{"formula": "ordered YPt2In0.5Ga1.5", "sg": "P-4m2, #115", "xc": "DFT-r2SCAN", "bulk resistivity times mean free path along the axis where the product is largest [×10⁻¹⁶ Ω m²]": 22.3}
{"formula": "TiZn3Ga3", "sg": "R-3m, #166", "xc": "DFT-r2SCAN", "bulk resistivity times mean free path along the axis where the product is largest [×10⁻¹⁶ Ω m²]": 17.5}
{"formula": "BaAuVTe3", "sg": "P21/m, #11", "xc": "r²SCAN+rVV10", "bulk resistivity times mean free path along the axis where the product is largest [×10⁻¹⁶ Ω m²]": 424, "degree of spin polarization of the current [%]": 11}
{"formula": "Ag2CuAlS4", "sg": "I-4", "xc": "DFT-r2SCAN", "bulk resistivity times mean free path along the axis where the product is largest [×10⁻¹⁶ Ω m²]": 25.0, "degree of spin polarization of the current [%]": -4}